Calculated properties

compound	space group	method	remark	result
lutetium nickel germanide (LuNi4Ge)	No. 216	rMS-RPBEl	-	unit-cell volume (24 atoms) 317.0 Å³; volume per atom 13.21 Å³
zirconium titanium nickel germanide (ZrTiNi2Ge4)	No. 99	r²SCAN	-	cell volume 122.6 Å³; number of formula units Z 1
Y2Ge2O5	No. 164	rev-vdW-DF2	-	cell volume (Z = 1) 132.7 Å³
W-Ru compound WRu3	No. 221	SCAN	-	volume of the conventional unit cell (4 atoms) 55.67 Å³
Sc2Mg2Zr2Nb4CuAl9	No. 166	GGA-PBEsol	-	unit cell volume (hexagonal axes) 1034 Å³; number of formula units Z 3
Th3P4-type Th3Sb4	-	HSE06	-	cell volume (28 atoms) 832.4 Å³
SiGe	No. 160	GGA-PBEsol	-	volume of the conventional unit cell (hexagonal axes) 638.4 Å³; number of formula units Z 15
Si3Sn	P-4m2	r²SCAN	-	volume of the conventional unit cell 93.71 Å³; number of formula units Z 1
Ti-Nb-Mo-Al compound Ti3NbMoAl	No. 139	HISS	-	unit-cell volume 393.3 Å³; number of atoms in the cell 24; volume per atom 16.39 Å³
rubidium chromium sulfide (RbCr3S5)	No. 12	r²SCAN	-	volume of the conventional unit cell 706.0 Å³; number of formula units Z 4
lanthanum lutetium chromium oxide (La2LuCr3O9)	No. 185	PBE+U	-	cell volume 409.5 Å³; number of atoms in the cell 30; volume per atom 13.65 Å³
wurtzite InAs	P63mc	PW91	-	conventional cell volume (4 atoms) 118.4 Å³; volume per atom 29.60 Å³
CaAgSI	R-3m	LDA	-	conventional cell volume (hexagonal axes, Z = 6) 614.6 Å³
V-Co compound V5Co8	No. 166	r²SCAN	-	unit-cell volume (hexagonal axes) 464.1 Å³; number of atoms in the cell 39
Hf-Mo-Co compound Hf9Mo4Co	No. 194	r²SCAN	-	cell volume V (Z = 2) 545.2 Å³
Hf-Mn-Cu compound Hf5Mn4Cu	No. 123	HISS	doubtful: it relaxed to a cell whose proportions differ from the given one's by over 8%	conventional cell volume 179.2 Å³; number of atoms in the cell 10
HfMo2CN2	No. 107	MACE-MPA-0 (machine-learned potential)	-	unit-cell volume 132.2 Å³; number of atoms in the cell 12
C15 GdPt2	-	vdW-DF-cx	-	unit cell volume 444.7 Å³; number of formula units Z 8; volume per atom 18.53 Å³
hafnium titanium vanadium silicide (HfTi2VSi4)	No. 25	GGA-PBEsol	-	unit cell volume (Z = 1) 119.2 Å³; volume per atom 14.90 Å³
bismuth iron aluminum oxide (Bi2FeAlO6)	No. 123	SevenNet-l3i5 (machine-learned potential)	-	cell volume V 113.9 Å³; number of formula units Z 1
silver thallium selenide (AgTlSe2)	No. 119	GGA-PBEsol	-	conventional cell volume (8 atoms) 190.3 Å³
Sc-Pt-In compound Sc4Pt3In	No. 123	r²SCAN	-	unit cell volume (Z = 1) 149.8 Å³; volume per atom 18.73 Å³
B2 CaO	-	r²SCAN	-	conventional cell volume (Z = 1) 24.46 Å³
KNa2Bi3	Pmmm	r2SCAN+rVV10	-	unit cell volume 363.8 Å³; number of formula units Z 2
Ca2ZnTeO6	No. 14	r²SCAN	-	cell volume V (20 atoms) 235.0 Å³
gamma′-Ni3Al	-	EAM (force field)	-	conventional cell volume 44.11 Å³; number of formula units Z 1; volume per atom 11.03 Å³
LiNiAsO4	Pnma	PBE+U	-	conventional cell volume 307.2 Å³; number of atoms in the cell 28
magnesium cadmium sulfide (MgCd3S4)	No. 12	r2SCAN+rVV10+SOC	-	unit-cell volume 310.7 Å³; number of formula units Z 2
L21 Au2MnIn	-	r²SCAN	-	cell volume V (16 atoms) 288.2 Å³
Ag2O	P42/mnm	r²SCAN	-	unit cell volume 94.62 Å³; number of atoms in the cell 6
Re2OsB2	P4/mbm	GGA-PBEsol	-	volume of the unit cell (10 atoms) 108.5 Å³
Ti-Ni-Sn compound TiNi2Sn	No. 225	OFR2	-	unit cell volume (Z = 4) 221.0 Å³; volume per atom 13.81 Å³